Simulation summary

Sn2Cu4Ca (I4/mcm) by r²SCAN → worst-axis ρ0λ 18.1 ×10⁻¹⁶ Ω m²
Sc4Ir2PdGa (R-3m) by r²SCAN → worst-axis ρ0λ 14.8 ×10⁻¹⁶ Ω m²
Ni4Ca3Si2 (C2/m) by r²SCAN → worst-axis ρ0λ 71.8 ×10⁻¹⁶ Ω m²
Au5Cr (Cmmm) by r²SCAN → worst-axis ρ0λ 20.3 ×10⁻¹⁶ Ω m²
PtPd3La3 (Imm2) by r²SCAN → worst-axis ρ0λ 22.6 ×10⁻¹⁶ Ω m²
CaPdPt (Imma) by r²SCAN → worst-axis ρ0λ 16.1 ×10⁻¹⁶ Ω m²
SnCa (I4/mmm) by r²SCAN → worst-axis ρ0λ 51.5 ×10⁻¹⁶ Ω m²
Ni15TiSi4 (P4/mmm) by r²SCAN → worst-axis ρ0λ 36.3 ×10⁻¹⁶ Ω m²
In9MgSc2 (P4/mmm) by r²SCAN → worst-axis ρ0λ 12.5 ×10⁻¹⁶ Ω m²
TaWMo (P3m1) by r²SCAN → worst-axis ρ0λ 9.38 ×10⁻¹⁶ Ω m²
MgCa2Sr (P4mm) by r²SCAN → worst-axis ρ0λ 17.0 ×10⁻¹⁶ Ω m²
AuPdSe4 (P2/m) by r²SCAN → worst-axis ρ0λ 33.1 ×10⁻¹⁶ Ω m²
Pt3NbMg2 (P4/mmm) by r²SCAN → worst-axis ρ0λ 11.4 ×10⁻¹⁶ Ω m²
GaZn4Cu7 (P-1) by r²SCAN → worst-axis ρ0λ 10.6 ×10⁻¹⁶ Ω m²
La4Sb2AsS (P2/m) by r²SCAN+rVV10 → worst-axis ρ0λ 33.1 ×10⁻¹⁶ Ω m²
YMg3Ag2 (P63/mmc) by r²SCAN → worst-axis ρ0λ 14.4 ×10⁻¹⁶ Ω m²
AlCuPt2Sr (I-4m2) by r²SCAN → worst-axis ρ0λ 16.9 ×10⁻¹⁶ Ω m²
Ga2VHf3N2 (P3m1) by r²SCAN → worst-axis ρ0λ 224 ×10⁻¹⁶ Ω m²
BaAgInSn2 (I-4m2) by r²SCAN → worst-axis ρ0λ 51.4 ×10⁻¹⁶ Ω m²
Au9Ag3Sr (C2/m) by r²SCAN → worst-axis ρ0λ 20.1 ×10⁻¹⁶ Ω m²
SnCuPt6 (P4/mmm) by r²SCAN → worst-axis ρ0λ 8.65 ×10⁻¹⁶ Ω m²
Sn4CuPt3Ba2 (P-4m2) by r²SCAN → worst-axis ρ0λ 32.8 ×10⁻¹⁶ Ω m²
NiZrScSi2 (C2/m) by r²SCAN → worst-axis ρ0λ 26.1 ×10⁻¹⁶ Ω m²
RhSr3Sb3 (C2/m) by r²SCAN+rVV10 → worst-axis ρ0λ 155 ×10⁻¹⁶ Ω m²